Calculated properties

With r²SCAN+D3(BJ), we obtain for O substituting for Cl (site 3 of 3) in TiN3Cl3 (P-1) (16.7% O) (remark: doubtful) a b of 6.483 angstrom and a cell length c of 7.374 angstrom. Calculations on MnReF6 (P2/c) with r²SCAN+U yield a G of 19 GPa and a tensile modulus of 43 GPa. With r²SCAN+SOC, we obtain for Cu2HgGeSe2Te2 (Fmm2) (+1.6% biaxial strain in the (010) plane, other dimensions held) a density of states within about 0.2 eV of the Fermi energy of 0.071 states/eV per atom. With DFT-r2SCAN, we obtain for CsNaGeF6 (Pbcm) a highest LO frequency of the IR-active modes of 648 cm^-1. Calculations on the (10-10) surface of Sc6PtSe2 (P-62m) (19.4 Å film) with MS-B86bl yield a density of states within about 0.2 eV of the Fermi energy of 1.051 states/eV per atom. With r²SCAN+rVV10, we obtain for a cubic CdSe(110)/SiB3(010) stack a work of separation of 1.74 J m-2, a d_min (film–substrate) of 2.06 angstrom and an interfacial dipole shift of -0.876 eV. With WC, we obtain for AlY3Sb4 (R3m) a harmonic mean of the directional hole effective masses of 1.171 m₀. Calculations on Pt6NpB2 (P6/mmm) with DFT-r2SCAN yield a density of states at the Fermi energy including spin-orbit interaction of 0.39 per eV per atom. Calculations on PuTl2Br6 (P-31m) with r²SCAN+rVV10 shifted to the HSE06 gap yield an ordinary-ray index of refraction at a wavelength of 589 nm of 2.38 and an index of refraction for c-polarized light (589 nm) of 1.99. With DFT-r2SCAN, we obtain for RuCuF6 (P-1) a magnetic moment of 0.4 μB/atom. Calculations on the (111) facet of Cu3Au-type PtNi3 (terminated by PtNi3 over PtNi3) with DFT-r2SCAN yield a work function φ of 4.9 eV. Calculations on HgCd3Mg2Se6 (P3m1) with PET-OMat-S (machine-learned potential) yield a lowest zone-center optical phonon frequency (negative if imaginary) of 19.27 cm^-1, an average κL at 300 K of 2.583 W/m·K, an in-plane (⊥ c) lattice thermal conductivity at 300 K of 3.015 W/m·K, a c-axis lattice thermal conductivity at 300 K of 1.720 W/m·K and an average κL at 300 K (isotopically pure) of 2.640 W/m·K. Calculations on ordered Sc0.4In0.4Ga0.2N (R3m) with DFT-PBEsol yield a harmonic mean of the directional hole effective masses of 0.441 m₀. With DFT-HSE06, we obtain for LaYCu2Ga2 (P-3m1) (on the lattice of LaYCu2Si2) a calculated band-gap energy of 0.0 eV. With a dielectric-dependent hybrid with spin–orbit coupling, we obtain for a PbZrxTi1−xO3 (x = 0.5)/SrHfO3 heterostructure, strained to SrHfO3 (001) (remark: this method failed a lab check: barrier for electrons) a conduction-band offset (second layer minus the first layer) of 2.012 eV. With DFT-r2SCAN, we obtain for YMg2P2 (P-3m1) a dNN(Mg–P) of 2.53 angstrom and a dNN(Y–P) of 2.94 angstrom. With DFT-r2SCAN, we obtain for SnAg2La8 (C2/m) a bare conduction-electron plasma energy Ep of 2.45 eV, a lowest unscreened intraband plasma energy over electric-field directions of 1.94 eV, a lowest bulk plasmon energy of 10.69 eV, a localized surface plasmon resonance quality factor −ε1/ε2 at 633 nm of 0.53, an αs (opaque sample) of 34 % and a daylight transmittance of a 10 nm film of 26 %. With DFT-r2SCAN, we obtain for the (100) surface of NaLaTiO4 (P4/nmm) (ending in NaLaTiO4 over NaLaTiO4, from the bulk band edges) a surface EA of 2.0 eV. With DFT-r2SCAN, we obtain for RhBa4SbO8 (Cmmm) (for T = 600 K) a κL along a of 2.3 W/m·K, a b-axis lattice thermal conductivity of 1.6 W/m·K and a κ_lat (c axis) of 2.2 W/m·K. Calculations on a ScAlN2(110) [wurtzite (10-10)]/SnO2(110) stack, coincidence cell 2 with r²SCAN+rVV10 yield a work of separation of 1.76 J m-2, a d_min (film–substrate) of 2.01 angstrom and an interfacial dipole shift of -1.86 eV. Calculations on SnTl2ZnAs4 (I-42m) with PET-OMat-S (machine-learned potential) yield a C44 of 29.24 GPa, a Poisson's ratio (Hill) of 0.296, an aggregate compressional wave velocity VP of 3.316 km s⁻¹, a shear sound speed (polycrystalline) of 1.783 km s⁻¹ and an elastic-constant Debye temperature TD of 192.6 K. Calculations on ordered Zn0.25Hg0.75P2 (C2/m) with rev-vdW-DF2 yield a calculated band-gap energy of 0.0 eV. With DFT-HSE06, we obtain for Cu18Sr17LiP18 (P3m1) an atomic volume of 21 Å^3/atom. With r²SCAN with HSE06's shift, we obtain for amorphous tantalum hafnium silicon oxide (Hf/(Ta+Hf+Si) = 0.24, Si/(Ta+Hf+Si) = 0.08) (remark: a learned potential made the glass) a calculated E_Tauc of 4.92 eV and a RI at 633 nm of 2.019.